Simulation summary

Crystal & Symmetry & Case & Theory & Remark & Result \\
\hline
MgFeIr & Imma & spins up-up-down-down & BEEF-vdW & - & density of states within about 0.4 eV of the Fermi level 0.893 states/eV per atom; largest spin moment on one atom 2.237 μB; energy relative to the parallel start 22.48 meV per Fe atom \\
TiSi2(111) [Fddd]/BaMg2As2(0001) interface & - & - & r2SCAN+rVV10 & this method failed a lab check: work of separation & work of separation 1.03 J/m² \\